Calculated properties

HSE06+BSE gives orthorhombic SbNO (I2<sub>1</sub>2<sub>1</sub>2<sub>1</sub>, orthorhombic) (uniaxial strain ∥ [001]: -4.5%) (remark: doubtful: the reference from which the result counts may be unsound) a binding energy of the lowest zero-momentum exciton of 0.585 eV.
r²SCAN gives cubic Cu<sub>3</sub>SbS<sub>4</sub> (P-43m, cubic) an elastic stiffness C11 of 100 GPa, an elastic stiffness C12 of 65.8 GPa and an elastic stiffness C44 of 36.7 GPa.
r²SCAN gives Ca(HF2)2 (Fddd) (at 300 K) a constant-volume heat capacity of 2.52 MJ/(m³ K).
r²SCAN gives tetragonal W<sub>2</sub>VGeSi<sub>5</sub> (I4mm, tetragonal) a heat of formation of -0.28 eV/atom.